Computed values

- Ti₃ReNi₂ intermetallic (space group P4/mmm, #123): vdW-DF-cx lowest ω_opt(Γ) (< 0 if imaginary) 99.14 cm-1
- ordered Hf₀.₅Zr₀.₅S₁.₅Se₀.₅ (space group Pm, #6), +1% uniaxial strain along [001]: PET-OMat-S+D3(BJ) (machine-learned potential) lowest ω_opt(Γ) (< 0 if imaginary) 64.15 cm-1
- TiS (titanium monosulphide) (space group P6₃/mmc, #194): PBEsol lowest ω_opt(Γ) (< 0 if imaginary) 255.8 cm-1
- In2Ga2PAs3 (space group R3m), +3% biaxial strain in the (10-10) plane: r2SCAN lowest ω_opt(Γ) (< 0 if imaginary) 40.55 cm-1